Calculated properties

According to r²SCAN, trigonal Zn3MnS4 (zinc manganese sulfide) (P3m1, No. 156) has a cell volume V of 160.3 Å³, a number of formula units Z of 1 and a volume per atom of 20.04 Å³.
According to PET-OMAD-S (machine-learned potential), tetragonal ReMoO6 (rhenium molybdenum oxide) (P4/mmm, No. 123) has a cell volume V of 107.1 Å³ and a number of atoms in the cell of 8.
At the r²SCAN level, AcRu3Si2 (P6/mmm) shows a cell volume V of 102.8 Å³ and a number of formula units Z of 1.
At the SevenNet-0 (machine-learned potential) level, MnCo5 (P4/mmm) shows a cell volume V of 63.08 Å³ and a number of atoms in the cell of 6.
According to GGA-PBEsol, orthorhombic GeS2 (germanium(IV) sulfide) (Pnnm, No. 58) has a cell volume V (Z = 2) of 124.0 Å³.
According to GFN1-xTB (tight binding), BiTe (R-3m) (remark: doubtful: it relaxed to a cell whose proportions differ from the given one's by over 8%) has a cell volume V (hexagonal axes) of 173.5 Å³, a number of formula units Z of 3 and a volume per atom of 28.92 Å³.
According to SevenNet-0 (machine-learned potential), hexagonal intermetallic Ti3Rh2In3 (P-62m, No. 189) has a cell volume V of 144.2 Å³ and a number of atoms in the cell of 8.
At the SevenNet-l3i5 (machine-learned potential) level, monoclinic GdSnO (gadolinium tin oxide) (C2/m, No. 12) shows a cell volume V (Z = 4) of 261.3 Å³.
At the GGA-PBE level, cubic LuTi3H8 (lutetium titanium hydride) (Pm-3m, No. 221) shows a cell volume V of 95.52 Å³ and a number of formula units Z of 1.
At the r²SCAN level, orthorhombic SrCaSiO4 (calcium strontium orthosilicate) (Pnma, No. 62) shows a cell volume V (28 atoms) of 385.0 Å³.
At the r²SCAN level, rhombohedral Rb6PdGe2 (rubidium palladium germanide) (R-3m, No. 166) shows a cell volume V (hexagonal axes, 27 atoms) of 1098 Å³.
According to LDA, NiTe2 (R-3m) has a cell volume V (hexagonal axes) of 215.4 Å³ and a number of formula units Z of 3.
According to r²SCAN, PbNbO3 (Pm-3m) has a cell volume V of 66.84 Å³ and a number of formula units Z of 1.
According to r²SCAN, tetragonal intermetallic Ti3Mo2Co (P4/mmm, No. 123) has a cell volume V (Z = 1) of 89.52 Å³.
At the PET-OMat-S (machine-learned potential) level, CaLa4ZnSe8 (I-4) shows a cell volume V (Z = 2) of 740.3 Å³.
According to GGA-PBEsol, monoclinic BrCsF2 (C2/m, No. 12) has a cell volume V of 246.3 Å³ and a number of formula units Z of 2.